According to r²SCAN, MgPd<sub>6</sub>Si<sub>4</sub> in P-6m2 has a C<sub>abs</sub>/V of a small sphere in water (400–700 nm) of 16 μm²/μm³ and a C<sub>abs</sub>/V of a small sphere in water (700–1350 nm) of 5.3 μm²/μm³.
At the r²SCAN level, Mg<sub>8</sub>PdCu<sub>2</sub> in Immm shows a C<sub>abs</sub>/V of a small sphere in water (400–700 nm) of 13 μm²/μm³ and a C<sub>abs</sub>/V of a small sphere in water (700–1350 nm) of 4.0 μm²/μm³.